K$_2$Cd$_3$Br$_8$ (space group #12) | r²SCAN+rVV10 | average Bader charge of K: 0.85 e | average Bader charge of Cd: 1.10 e | average Bader charge of Br: -0.62 e
CaPd2In2 (space group P4/nmm) | r2SCAN | average Bader charge of Ca: 1.47 e | average Bader charge of Pd: -0.98 e | average Bader charge of In: 0.24 e
Cu$_2$AuBr$_8$ (space group #12) | r²SCAN+U+rVV10 | average Bader charge of Cu: 0.67 e | average Bader charge of Au: 0.55 e | average Bader charge of Br: -0.24 e
RbBeCmF6 (space group P21/m) | r2SCAN | average Bader charge of Rb: 0.92 e | average Bader charge of Be: 1.78 e | mean net Bader charge per curium atom: 2.36 e | average Bader charge of F: -0.84 e
SrAgIrF6 (space group P-31c) | r2SCAN | average Bader charge of Ag: 0.81 e | average Bader charge of Sr: 1.75 e | average Bader charge of Ir: 1.67 e | average Bader charge of F: -0.71 e
Na$_2$WF$_7$ (space group #15) | r²SCAN+U | average Bader charge of Na: 0.92 e | average Bader charge of W: 3.20 e | average Bader charge of F: -0.72 e
Ca$_2$Au$_3$Zn (space group #8) | r2SCAN | average Bader charge of Ca: 1.44 e | average Bader charge of Au: -0.99 e | average Bader charge of Zn: 0.09 e
Cl6Li2NaU (space group R3) | r²SCAN+U | average Bader charge of Na: 0.89 e | average Bader charge of Li: 0.92 e | average Bader charge of U: 2.14 e | average Bader charge of Cl: -0.81 e